Simulation summary

band alignment in G0W0 (on r2SCAN's bands) predicts that a (11-20)-oriented rhombohedral Mg3MoO6 surface (R-3) (remark: from the mean of two faces 0.6 eV apart; about 0.7 eV less on a face of like energy) has a surface G0W0 ionization potential of 7.85 eV and a depth of the G0W0 conduction band minimum below the vacuum level at the most stable surface of 3.43 eV.
band alignment in G0W0 (on r2SCAN's bands) predicts that a (010)-oriented orthorhombic yttrium oxynitrate surface (Pcca) has a surface G0W0 ionization potential of 9.61 eV and a depth of the G0W0 conduction band minimum below the vacuum level at the most stable surface of 3.77 eV.